Computed values

compound; space group; system; theory; γel [mJ/(mol K²)]
Co5Pd4; #139; -; PBEsol+DMFT; 288.54
Co6ZnGaSn4; #191; -; PBEsol+DMFT; 75.36
WCo4Rh4; Cm; -; PBEsol+DMFT; 50.715
ZrNiCuSi2; #119; (100) surface, 3.7 Å thick film; PBEsol+DMFT; 4.935
Co6CAs2; #162; at 10 gigapascals; PBEsol+DMFT; 49.131
Au3NiIn2; P3m1; -; PBEsol+DMFT; 7.386
LuCoSi; #129; -; PBEsol+DMFT; 6.126
SnMoS4; #6; -; PBEsol+DMFT; 5.004